Simulation summary

formula; symmetry; method; result
Ag2InTi; P2/m; PBEsol; volume of the unit cell (4 atoms) 71.29 Å³
cubic lead titanate; -; SevenNet-l3i5 (machine-learned potential); "volume of the unit cell 62.62 Å³; number of atoms in the cell 5"
Zr4VN5; R-3m; BEEF-vdW; "volume of the unit cell (hexagonal axes) 345.8 Å³; number of atoms in the cell 30"
B2 thallium chloride; -; revTPSS; volume of the unit cell (Z = 1) 55.30 Å³
BiNa2Rb; Fm-3m; r2SCAN; "volume of the unit cell 513.5 Å³; number of atoms in the cell 16"
monoclinic strontium carbide; -; SevenNet-0 (machine-learned potential); volume of the unit cell (Z = 4) 233.9 Å³
Ru3Ta; P-6m2; revTPSS; "volume of the unit cell 57.80 Å³; number of atoms in the cell 4"
O3PbPt; R-3; r2SCAN+rVV10; "volume of the unit cell (hexagonal axes) 465.3 Å³; number of atoms in the cell 30; volume per atom 15.51 Å³"
ErPt3; Pm-3m; r2SCAN; "volume of the unit cell 67.87 Å³; number of formula units Z 1"
yttrium sesquichloride (Y2Cl3); C2/m; PBE; "volume of the unit cell 541.1 Å³; number of formula units Z 4"
In2Ir; P4/mmm; LAK; "volume of the unit cell 64.95 Å³; number of atoms in the cell 3; volume per atom 21.65 Å³"
HfSnS2Se2; P3m1; PBE+D3(BJ); "volume of the unit cell 141.4 Å³; number of atoms in the cell 6"
YHf3S6; C2/m; r2SCAN+rVV10; "volume of the unit cell 423.8 Å³; number of atoms in the cell 20"
BST50 (BaSrTi2O6); P4/mmm; PET-OMat-S (machine-learned potential); volume of the unit cell (10 atoms) 126.9 Å³
O16SiTi7; R-3; r2SCANh; "volume of the unit cell (hexagonal axes) 660.2 Å³; number of formula units Z 3"
O4SiSn; C2221; PBE; "volume of the unit cell 417.5 Å³; number of atoms in the cell 24"
iron antimonate (FeSbO4); Cmmm; r2SCAN+U; "volume of the unit cell 133.4 Å³; number of atoms in the cell 12"
silicon diselenide (SiSe2); P63/mmc; LDA; "volume of the unit cell 118.6 Å³; number of atoms in the cell 6"
Ir2NbO8Ru; Cmmm; MACE-MPA-0 (machine-learned potential); volume of the unit cell (24 atoms) 273.6 Å³
Ru2PtNi; P3m1; PET-OMat-S (machine-learned potential); "volume of the unit cell 54.58 Å³; number of formula units Z 1; volume per atom 13.64 Å³"
Li2BeSnSe4; I-4; HSE06; "volume of the unit cell 366.6 Å³; number of formula units Z 2"
magnesium indium selenide (MgIn2Se4); R-3m; vdW-DF-cx; "volume of the unit cell (hexagonal axes) 582.2 Å³; number of formula units Z 3"
RbPdBi; P213; r2SCAN+rVV10; "volume of the unit cell 396.4 Å³; number of formula units Z 4"
In2Ga3Sb5; R3m; PET-MAD-S 1.6 (machine-learned potential); "volume of the unit cell (hexagonal axes) 941.1 Å³; number of atoms in the cell 30; volume per atom 31.37 Å³"